Computed values

We ran PET-OMAD-S+D3(BJ) (machine-learned potential) on MgV2O2F8 (C2/m) (+2% biaxial strain in the (001) plane) and found that its energy relative to the unstrained cell is 2.514 meV/atom and its mean in-plane stress, positive in tension is 1.417 GPa.
We ran PET-OMat-S (machine-learned potential) on W5Co (Cmmm) (-1.5% uniaxial strain along [100]) and found that its energy relative to the unstrained cell is 3.003 meV/atom and its uniaxial stress, positive in tension is -4.075 GPa.